When Y5GaSe4 (No. 87) is calculated with DFT-r2SCAN, the total e–ph coupling constant is 0.29, the share of the total EPC constant due to the three lowest-frequency phonon branches is 10 %, the superconducting critical temperature T_c is 0.00 K, the T_c (anisotropic) is 0.00 K, the electronic heat capacity coefficient renormalised by electron-phonon coupling is 9.4 mJ/(K² mol of formula units) and the density of states at the Fermi level for both spins is 0.31 per eV per atom.